{"compound": "BaYO(BO₃)", "space_group": "P6̄", "method": "r2SCAN", "conventional cell volume (7 atoms) [Å³]": 101.5, "volume per atom [Å³]": 14.50}